Computed values

CdMg7S6Te2 (space group P3m1) / PET-OMat-S (machine-learned potential) / unit-cell volume (16 atoms) 415.9 Å³
SnSiGeC (space group Imm2) / r²SCAN / cell volume V (16 atoms) 286.9 Å³
Hg2Cd3SeS4 (space group I-4m2) / r2SCAN+rVV10 / conventional cell volume 518.0 Å³ / number of atoms in the cell 20 / volume per atom 25.90 Å³
TaNb (space group Pm-3m) / GGA-PBEsol / unit cell volume (2 atoms) 35.16 Å³
Pd3Pt3In2Ge (space group P-62m) / r²SCAN / unit cell volume (Z = 1) 145.3 Å³ / volume per atom 16.15 Å³
Pt15AgZn4 (space group P4/mmm) / r²SCAN / unit cell volume (Z = 1) 298.8 Å³
osmium (space group P63/mmc) / GGA-PBE / volume of the unit cell 28.51 Å³ / number of atoms in the cell 2
LiNb2O4Br3 (space group Cmm2) / r2SCAN+rVV10 / unit-cell volume (20 atoms) 367.4 Å³ / volume per atom 18.37 Å³
AlNb2C (space group Cm) / PET-OMAD-S (machine-learned potential) / cell volume 114.7 Å³ / number of atoms in the cell 8
Ba2CuF6 (space group Cmce) / r2SCAN+rVV10 / unit cell volume (36 atoms) 533.5 Å³ / volume per atom 14.82 Å³
LaMgPd2P2 (space group P-3m1) / r²SCAN / volume of the unit cell 110.6 Å³ / number of atoms in the cell 6
LaAg4In (space group Cmmm) / GGA-PBEsol / unit cell volume 254.1 Å³ / number of atoms in the cell 12
KNa3Pa2Se6 (space group C2/m) / r2SCAN+rVV10 / cell volume 659.5 Å³ / number of formula units Z 2
Ca2La4CoNi3 (space group Cm) / GGA-PBEsol / volume of the conventional unit cell 502.8 Å³ / number of formula units Z 2
InTi3N3 (space group P4/nmm) / r²SCAN / volume of the unit cell 169.1 Å³ / number of atoms in the cell 14
B2 CoFe (space group Pm-3m) / MEAM (force field) / conventional cell volume (2 atoms) 23.36 Å³ / volume per atom 11.68 Å³
CeCm3N4 (space group Cmmm) / r²SCAN / unit cell volume 256.5 Å³ / number of atoms in the cell 16
Ca2RhO5 (space group Pnma) / r²SCAN / cell volume (Z = 4) 387.8 Å³
GeNb2Te4 (space group P2/m) / r2SCAN+rVV10 / unit cell volume 184.2 Å³ / number of formula units Z 1
Ca2Ni3As (space group R-3m) / r²SCAN / unit-cell volume (hexagonal axes) 285.5 Å³ / number of atoms in the cell 18
Cd2SeTe (space group P3m1) / SG4 / unit cell volume (4 atoms) 124.7 Å³
Hf2Ti4BiSb (space group P-1) / PET-MAD-S 1.6 (machine-learned potential) / unit cell volume (Z = 2) 320.1 Å³
HgIn4As4Te (space group R3m) / r²SCAN / unit-cell volume (hexagonal axes) 894.0 Å³ / number of formula units Z 3
tetragonal lead titanate / PW91 / volume of the unit cell (Z = 1) 69.71 Å³
LuSeH (space group P-6m2) / r²SCAN / cell volume (Z = 1) 46.63 Å³
InAl2PAs2 (space group I-4m2) / GGA-PBEsol / unit cell volume 283.6 Å³ / number of formula units Z 2
Tl2Ge2O7 (space group Fd-3m) / r2SCAN+rVV10 / unit cell volume (88 atoms) 967.1 Å³
Ba5Pa3Te12 (space group P-62m) / r2SCAN+rVV10 / unit cell volume 786.4 Å³ / number of formula units Z 1
Li2CdSiSe4 (space group I-4) / GGA-PBEsol / unit-cell volume (16 atoms) 380.9 Å³
Ba3Cd2Sb2Te2 (space group R-3m) / r2SCAN+rVV10 / volume of the unit cell (hexagonal axes, Z = 3) 996.0 Å³
RbVB2O6 (space group Pmn21) / r²SCAN / unit cell volume (Z = 2) 266.6 Å³ / volume per atom 13.33 Å³
YCu3Al2 (space group P6/mmm) / PET-OMat-S (machine-learned potential) / cell volume V (Z = 1) 95.73 Å³ / volume per atom 15.95 Å³